Calculations on MgHgZnTe$_3$ (space group Cm, no. 8) with DFT-PBEsol yield a cell volume of 381.4 Å³, a number of atoms in the cell of 12 and a volume per atom of 31.79 Å³.
Calculations on tetragonal PbTiO$_3$ (space group P4mm, no. 99) with BLYP yield a cell volume (5 atoms) of 74.52 Å³.
Calculations on Na$_6$H$_2$TeS (space group Fm$\bar{3}$m, no. 225) with DFT-r2SCAN yield a cell volume of 762.0 Å³ and a number of formula units Z of 4.
Calculations on Si$_2$GeC (space group P$\bar{4}$m2, no. 115) with MS2 yield a cell volume (4 atoms) of 60.32 Å³.
Calculations on CaV$_3$O$_6$ (space group P2$_1$/c, no. 14) with r2SCAN+U yield a cell volume (80 atoms) of 861.6 Å³ and a volume per atom of 10.77 Å³.
With MACE-MPA-0 (machine-learned potential), we obtain for Cu$_2$PbTiO$_4$ (space group I$\bar{4}$m2, no. 119) a cell volume (16 atoms) of 211.5 Å³.
Calculations on Li2CuN (space group P6/mmm) with DFT-HSE06 yield a cell volume (4 atoms) of 43.04 Å³ and a volume per atom of 10.76 Å³.
With DFT-PBE, we obtain for corundum-type V2O3 (space group R-3c) a cell volume (hexagonal axes) of 296.9 Å³ and a number of formula units Z of 6.
With DFT-PBE, we obtain for MnAl$_{12}$Pb$_{16}$ (space group Cm, no. 8) a cell volume (Z = 2) of 1517 Å³.
With HSE06+D3(BJ), we obtain for As2OSeS (space group P1, #1) a cell volume of 202.6 Å³ and a number of formula units Z of 2.
Calculations on Zr$_5$TaC$_2$N$_4$ (space group P$\bar{6}$m2, no. 187) with r2SCAN+SOC yield a cell volume (12 atoms) of 145.2 Å³ and a volume per atom of 12.10 Å³.
With r2SCAN+rVV10, we obtain for PbGeO2 (space group P4mm) a cell volume (Z = 1) of 63.12 Å³.